Calculated properties

According to PBEsol+DMFT at 600 K with a fixed double counting, YCo4Cu [P-6m2] (double counting: fixed, kelvin: 600) has a magnetic ions' share of the states at the poorer edge of the gap by DMFT, taken as 0 if there is no gap or a wide band sets it of 0.0 %.
According to PBEsol+DMFT at 600 K, brannerite-type MnV2O6 [#12] (double counting: following, kelvin: 600) has a magnetic ions' share of the states at the poorer edge of the gap by DMFT, taken as 0 if there is no gap or a wide band sets it of 1 % and a mean lasting moment of the Mn atoms by DMFT of 4.8 μB.
According to PBEsol+DMFT at 600 K with a fixed double counting, lithium manganese nickel germanide (Li10Mn8Ni9Ge9) [#119] (double counting: fixed, kelvin: 600) has a magnetic ions' share of the states at the poorer edge of the gap by DMFT, taken as 0 if there is no gap or a wide band sets it of 0.0 %.
According to PBEsol+DMFT at 600 K, Ba3CrSbO3 [#176] (double counting: following, kelvin: 600) has a magnetic ions' share of the states at the poorer edge of the gap by DMFT, taken as 0 if there is no gap or a wide band sets it of 9 %.
According to PBEsol+DMFT at 600 K, rhombohedral LaCrO3 (double counting: following, kelvin: 600) has a magnetic ions' share of the states at the poorer edge of the gap by DMFT, taken as 0 if there is no gap or a wide band sets it of 77 % and a mean lasting moment of the Cr atoms by DMFT of 2.9 μB.
According to PBEsol+DMFT at 600 K, barium lanthanum vanadium oxide (BaLaV2O6) [#123] (double counting: following, kelvin: 600) has a magnetic ions' share of the states at the poorer edge of the gap by DMFT, taken as 0 if there is no gap or a wide band sets it of 0.0 %.
At the PBEsol+DMFT at 600 K with a fixed double counting level, the V-Zn compound VZn3 [#123] (double counting: fixed, kelvin: 600) shows a magnetic ions' share of the states at the poorer edge of the gap by DMFT, taken as 0 if there is no gap or a wide band sets it of 0.0 %.
At the PBEsol+DMFT at 600 K level, BaFeO2F [P4/mmm] (double counting: following, kelvin: 600) shows a magnetic ions' share of the states at the poorer edge of the gap by DMFT, taken as 0 if there is no gap or a wide band sets it of 51 %.
According to PBEsol+DMFT at 600 K with a fixed double counting, MnCuGe [F-43m] (double counting: fixed, kelvin: 600) has a magnetic ions' share of the states at the poorer edge of the gap by DMFT, taken as 0 if there is no gap or a wide band sets it of 0.0 %.
According to PBEsol+DMFT at 600 K with a fixed double counting, manganese thallium arsenide (MnTlAs) [#129] (double counting: fixed, kelvin: 600) has a magnetic ions' share of the states at the poorer edge of the gap by DMFT, taken as 0 if there is no gap or a wide band sets it of 0.0 %.
At the PBEsol+DMFT at 600 K with a fixed double counting level, cobalt phosphide (Co2P) [#225] (double counting: fixed, kelvin: 600) shows a magnetic ions' share of the states at the poorer edge of the gap by DMFT, taken as 0 if there is no gap or a wide band sets it of 0.0 %.
At the PBEsol+DMFT at 600 K level, cobalt fluoride (CoF3) [#15] (double counting: following, kelvin: 600) shows a magnetic ions' share of the states at the poorer edge of the gap by DMFT, taken as 0 if there is no gap or a wide band sets it of 95 %.
According to PBEsol+DMFT at 600 K, LuCr(BO3)2 [R-3] (double counting: following, kelvin: 600) has a magnetic ions' share of the states at the poorer edge of the gap by DMFT, taken as 0 if there is no gap or a wide band sets it of 78 % and a mean lasting moment of the Cr atoms by DMFT of 3.0 μB.
According to PBEsol+DMFT at 600 K with a fixed double counting, Fe3O4 [I41/amd] (double counting: fixed, kelvin: 600) has a magnetic ions' share of the states at the poorer edge of the gap by DMFT, taken as 0 if there is no gap or a wide band sets it of 0.0 %.
According to PBEsol+DMFT at 600 K, strontium palladium oxide (SrPd2O4) [#88] (double counting: following, kelvin: 600) has a magnetic ions' share of the states at the poorer edge of the gap by DMFT, taken as 0 if there is no gap or a wide band sets it of 0.0 %.
At the PBEsol+DMFT at 600 K level, MnGeO3 [R3c] (double counting: following, kelvin: 600) shows a magnetic ions' share of the states at the poorer edge of the gap by DMFT, taken as 0 if there is no gap or a wide band sets it of 0.0 % and a mean lasting moment of the Mn atoms by DMFT of 4.9 μB.
At the PBEsol+DMFT at 600 K with U = 6.5 eV level, La2FeO2S2 [#72] (u: 6.5, double counting: following, kelvin: 600) shows a magnetic ions' share of the states at the poorer edge of the gap by DMFT, taken as 0 if there is no gap or a wide band sets it of 64 %.
According to PBEsol+DMFT at 600 K with a fixed double counting, lanthanum nickel bismuth arsenide (LaNi2BiAs) [#129] has a magnetic ions' share of the states at the poorer edge of the gap by DMFT, taken as 0 if there is no gap or a wide band sets it of 0.0 %.
At the PBEsol+DMFT at 600 K level, magnesium cobalt hydride (MgCoH3) [#167] (double counting: following, kelvin: 600) shows a magnetic ions' share of the states at the poorer edge of the gap by DMFT, taken as 0 if there is no gap or a wide band sets it of 0.0 %.
At the PBEsol+DMFT at 1200 K with a fixed double counting level, Fe7Pt [Im-3m] (double counting: fixed, kelvin: 1200) shows a magnetic ions' share of the states at the poorer edge of the gap by DMFT, taken as 0 if there is no gap or a wide band sets it of 0.0 %.
At the PBEsol+DMFT at 600 K with a fixed double counting level, the La-Co compound La2Co [#164] (double counting: fixed, kelvin: 600) shows a magnetic ions' share of the states at the poorer edge of the gap by DMFT, taken as 0 if there is no gap or a wide band sets it of 0.0 %.
At the PBEsol+DMFT at 600 K with a fixed double counting level, the Th-Mn-Al compound Th2MnAl4 [#63] (double counting: fixed, kelvin: 600) shows a magnetic ions' share of the states at the poorer edge of the gap by DMFT, taken as 0 if there is no gap or a wide band sets it of 0.0 %.
According to PBEsol+DMFT at 600 K with U = 9 eV and J = 0.96 eV, calcium vanadium oxide (CaVO3) [#74] (u: 9.0, j: 0.96, double counting: following, kelvin: 600) has a magnetic ions' share of the states at the poorer edge of the gap by DMFT, taken as 0 if there is no gap or a wide band sets it of 0.0 %.
According to PBEsol+DMFT at 600 K, aluminum chromium oxide (Al3CrO6) [#146] (double counting: following, kelvin: 600) has a magnetic ions' share of the states at the poorer edge of the gap by DMFT, taken as 0 if there is no gap or a wide band sets it of 79 % and a mean lasting moment of the Cr atoms by DMFT of 2.9 μB.